Simulation summary

## Rh3Fe (space group I4/mmm)
r²SCAN results
formation energy: -0.09 eV per atom

## CrHo2O6 (space group C2/c)
r²SCAN results
formation energy: -3.03 eV per atom

## MgBr2·2H2O (space group C2/m)
GGA-PBE results
formation energy: -1.23 eV per atom

## NbTaCN (space group R-3m)
GGA-PBEsol results
formation energy: -0.94 eV per atom